Computed values

When AgCuPtSn [F-43m, No. 216] is calculated with PBEsol, the unit cell volume is 256.0 Å³ and the number of atoms in the cell is 16. When BaIn2P2 [R-3m, No. 166] is calculated with LDA, the unit cell volume (hexagonal axes, 15 atoms) is 397.7 Å³. When GeSi2O6 [C2, No. 5] is calculated with PBEsol, the cell volume (Z = 2) is 233.6 Å³. We ran PET-MAD-S 1.6 (machine-learned potential) on TiSiC2 [P3m1, No. 156] and found that its unit cell volume is 46.86 Å³ and its number of atoms in the cell is 4. We ran r²SCAN on Ta18W12TlIn5 [Pmmn] and found that its cell volume V (Z = 2) is 1346 Å³ and its volume per atom is 18.69 Å³. We ran r²SCAN on Pd2PtBi [Pmma, No. 51] and found that its unit-cell volume (Z = 4) is 279.4 Å³. When InAl3P2As2 [R3m] is calculated with GAM, the volume of the unit cell (hexagonal axes) is 566.0 Å³ and the number of formula units Z is 3. We ran r2SCAN+rVV10 on HfTeSe4 [Cmc2_1, No. 36] and found that its unit cell volume is 665.5 Å³ and its number of atoms in the cell is 24. We ran r2SCAN+rVV10 on CrHfTe [P4/nmm, No. 129] and found that its unit-cell volume is 130.4 Å³, its number of formula units Z is 2 and its volume per atom is 21.74 Å³. We ran PBE on rutile HfO2 [P42/mnm] and found that its volume of the conventional unit cell is 74.70 Å³ and its number of formula units Z is 2. When Na3HoSi2O7 [P63/m] is calculated with r²SCAN, the volume of the unit cell (Z = 6) is 1047 Å³. We ran MACE-MPA-0 (machine-learned potential) on WNbMo2 [P2/m, No. 10] and found that its volume of the unit cell (4 atoms) is 65.43 Å³.